First-principles data

The point defect Nb(Ta) in Mo2 Ta1 V1 W4 (P-4m2) (1 in 4) was studied in r²SCAN, where its electronic DOS in a window of about ±0.4 eV centered on the Fermi energy equals 0.435 states/eV per atom.

Within r²SCAN, Ga1 Hf2 Ni4 Zn1 (P312) is found to have an electronic DOS in a window of about ±0.4 eV centered on the Fermi energy of 0.557 states/eV per atom and a total-energy difference E − E(ordered P-3m1) of -0.184 meV per atom.

Within r2SCAN+SOC, the point defect V(Zn)⁰ in Ga1 Pd2 Sr1 Zn1 (I-4m2) (25-atom cell) is found to have an electronic DOS in a window of about ±0.4 eV centered on the Fermi energy of 0.422 states/eV per atom.

Within r²SCAN, MgNi2AuN (P4/mmm) is found to have an electronic DOS in a window of about ±0.4 eV centered on the Fermi energy of 0.606 states/eV per atom.

Within LDA, Al2InSe2S2 (Cm) is found to have an electronic DOS in a window of about ±0.4 eV centered on the Fermi energy of 0.219 states/eV per atom.

Within r2SCAN+SOC, the point defect Rh(Ir) in Co1 Ga4 Ir2 (R-3m) (1 in 8) is found to have an electronic DOS in a window of about ±0.4 eV centered on the Fermi energy of 0.519 states/eV per atom.

Within r2SCAN+SOC, the point defect Al(Pt) (12-fold site) in P1 Pt3 Sr1 (C2/m) (1 in 18) is found to have an electronic DOS in a window of about ±0.4 eV centered on the Fermi energy of 0.383 states/eV per atom.

The point defect Sc(Hf) (13-fold site) in Hf6 Rh1 Sn2 (P-62m) (1 in 18) was studied in BLYP, where its electronic DOS in a window of about ±0.4 eV centered on the Fermi energy equals 0.900 states/eV per atom.

Within LDA, Al7 Cu3 Ni4 (Amm2) is found to have an electronic DOS in a window of about ±0.4 eV centered on the Fermi energy of 0.271 states/eV per atom.

Within HSE06, the point defect Sc(Pt)⁰ (14-fold site) in Mg2 Pt3 Sc2 (R-3m) (49-atom cell) is found to have an electronic DOS in a window of about ±0.4 eV centered on the Fermi energy of 0.426 states/eV per atom.

Lu1 Se2 (Pmmn) (-1.5% uniaxial strain along [100]) was studied in HSE06, where its electronic DOS in a window of about ±0.4 eV centered on the Fermi energy equals 0.109 states/eV per atom.

C3 Hf1 Ta1 V1 (P-3m1) was studied in PBEsol, where its electronic DOS in a window of about ±0.4 eV centered on the Fermi energy equals 0.333 states/eV per atom, its modulus of rigidity (Hill average) equals 214.2 GPa, its VRH-averaged elastic modulus E equals 518.4 GPa, its second-order elastic constant C11 equals 570.0 GPa, its second-order elastic constant C12 equals 149.8 GPa and its second-order elastic constant C13 equals 174.7 GPa.

As4 Zr3 (I-43d) was studied in HSE06, where its electronic DOS in a window of about ±0.4 eV centered on the Fermi energy equals 0.144 states/eV per atom.

La2Pd3ZnSn4 (C222) was studied in rev-vdW-DF2, where its electronic DOS in a window of about ±0.4 eV centered on the Fermi energy equals 0.430 states/eV per atom.

Within optPBE-vdW, the point defect Ni(Co) (site 3 of 3) in Co3 Ta1 (I4/mmm) (1 in 24) is found to have an electronic DOS in a window of about ±0.4 eV centered on the Fermi energy of 1.247 states/eV per atom.

Pt1 Se1 Te1 (P2_1/m) was studied in r²SCAN, where its electronic DOS in a window of about ±0.4 eV centered on the Fermi energy equals 0.319 states/eV per atom.